Simulation summary

Within r²SCAN, SrIrCu₂ (#160) is found to have a real permittivity ε′ at 633 nm of 0.86 and an imaginary part of the relative permittivity at 633 nm of 15.
HfZr2SiO8 (I-42m) was studied in r²SCAN+D3(BJ), where its m_e* equals 1.51 m_e.
MgCo₂O₄ (#227) was studied in r²SCAN+U (remark: without LO-TO splitting), where its ω_max(Γ) equals 727 cm-1.
BiSbSeTe₂ (#10) was studied in r²SCAN+rVV10, where its calculated min. direct gap equals 0.321 eV.